First-principles data

Q: What does r2SCAN+rVV10 give for rhombohedral IrBi4 in R-3m, #166?
A: The colour CIELAB (L*) is 76, the colour CIELAB (a*) is 0.00, the colour CIELAB (b*) is 1 and the colour CIELAB (C*) is 1.

Task: estimate the DFT-r2SCAN result for orthorhombic LiTl in Cmce, #64.
Answer: colour CIELAB (L*) 88, colour CIELAB (a*) 0.00, colour CIELAB (b*) -1 and colour CIELAB (C*) 1

Q: What does DFT-r2SCAN give for orthorhombic SrCaGaAl in Amm2, #38?
A: The colour CIELAB (L*) is 74, the colour CIELAB (a*) is -3, the colour CIELAB (b*) is 5 and the colour CIELAB (C*) is 6.

Task: estimate the DFT-r2SCAN result for monoclinic Y2Mg2Cu3 in C2/m, #12.
Answer: colour CIELAB (L*) 79, colour CIELAB (a*) 1, colour CIELAB (b*) 4 and colour CIELAB (C*) 4

Q: What does DFT-r2SCAN give for tetragonal BaNiRhAs2 in I-4m2, #119?
A: The colour CIELAB (L*) is 65, the colour CIELAB (a*) is 2, the colour CIELAB (b*) is -1 and the colour CIELAB (C*) is 3.

Task: estimate the DFT-r2SCAN result for tetragonal Nb4GaB in P4/mcc, #124.
Answer: colour CIELAB (L*) 81, colour CIELAB (a*) 1, colour CIELAB (b*) 2 and colour CIELAB (C*) 2

Q: What does DFT-r2SCAN give for YAgIn in P-6m2?
A: The colour CIELAB (L*) is 76, the colour CIELAB (a*) is 4, the colour CIELAB (b*) is 13 and the colour CIELAB (C*) is 14.

Task: estimate the DFT-r2SCAN result for tetragonal Co2MoAl in P4/mmm, #123.
Answer: colour CIELAB (L*) 78, colour CIELAB (a*) 2, colour CIELAB (b*) 0.00 and colour CIELAB (C*) 2

Task: estimate the DFT-r2SCAN result for MgFeRhPd in F-43m.
Answer: colour CIELAB (L*) 78, colour CIELAB (a*) 3, colour CIELAB (b*) -3 and colour CIELAB (C*) 4

Q: What does DFT-r2SCAN give for orthorhombic Ag6InSb in Pmm2, #25?
A: The colour CIELAB (L*) is 85, the colour CIELAB (a*) is 0.00, the colour CIELAB (b*) is 4 and the colour CIELAB (C*) is 4.

Task: estimate the DFT-r2SCAN result for hexagonal BaPd2In9 in P6/mmm, #191.
Answer: colour CIELAB (L*) 89, colour CIELAB (a*) 0.00, colour CIELAB (b*) 0.00 and colour CIELAB (C*) 1

Q: What does DFT-r2SCAN give for orthorhombic TaFeCoPt in Pmmm, #47?
A: The colour CIELAB (L*) is 82, the colour CIELAB (a*) is -2, the colour CIELAB (b*) is 1 and the colour CIELAB (C*) is 2.

Q: What does DFT-r2SCAN give for orthorhombic Ru (elemental ruthenium) in Fmm2, #42?
A: The colour CIELAB (L*) is 89, the colour CIELAB (a*) is 1, the colour CIELAB (b*) is -1 and the colour CIELAB (C*) is 1.

Task: estimate the DFT-r2SCAN result for monoclinic Cu2InGe in P21/m, #11.
Answer: colour CIELAB (L*) 87, colour CIELAB (a*) -1, colour CIELAB (b*) 1 and colour CIELAB (C*) 1

Task: estimate the DFT-r2SCAN result for BaAg2As2 in I4/mmm.
Answer: colour CIELAB (L*) 72, colour CIELAB (a*) 0.00, colour CIELAB (b*) 6 and colour CIELAB (C*) 6

Task: estimate the DFT-r2SCAN result for hexagonal CaCuIn in P-62m, #189.
Answer: colour CIELAB (L*) 84, colour CIELAB (a*) -4, colour CIELAB (b*) 14 and colour CIELAB (C*) 14

Task: estimate the DFT-r2SCAN result for cubic MgAl2 in Fd-3m, #227.
Answer: colour CIELAB (L*) 94, colour CIELAB (a*) -1, colour CIELAB (b*) 0.00 and colour CIELAB (C*) 1

Task: estimate the DFT-r2SCAN result for HfNb3C4 in Cmmm.
Answer: colour CIELAB (L*) 67, colour CIELAB (a*) 6, colour CIELAB (b*) 4 and colour CIELAB (C*) 7

Q: What does r2SCAN+rVV10 give for tetragonal EuOBr (europium(III) oxybromide) in P4/nmm, #129?
A: The colour CIELAB (L*) is 41, the colour CIELAB (a*) is 0.00, the colour CIELAB (b*) is 0.00 and the colour CIELAB (C*) is 0.00.

Task: estimate the DFT-r2SCAN result for rhombohedral Ca3Ag3Au in R-3, #148.
Answer: colour CIELAB (L*) 88, colour CIELAB (a*) -1, colour CIELAB (b*) 4 and colour CIELAB (C*) 4

Task: estimate the DFT-r2SCAN result for orthorhombic Sr2CaRh2 in Immm, #71.
Answer: colour CIELAB (L*) 72, colour CIELAB (a*) 0.00, colour CIELAB (b*) 0.00 and colour CIELAB (C*) 0.00

Q: What does DFT-r2SCAN give for hexagonal CrNi7 in P-6m2, #187?
A: The colour CIELAB (L*) is 84, the colour CIELAB (a*) is 1, the colour CIELAB (b*) is 6 and the colour CIELAB (C*) is 6.

Task: estimate the DFT-r2SCAN result for MgCu4Al8 in I4/mmm.
Answer: colour CIELAB (L*) 90, colour CIELAB (a*) -1, colour CIELAB (b*) -3 and colour CIELAB (C*) 3

Task: estimate the DFT-r2SCAN result for Mg4In5Al in P4/mmm.
Answer: colour CIELAB (L*) 95, colour CIELAB (a*) -1, colour CIELAB (b*) 1 and colour CIELAB (C*) 1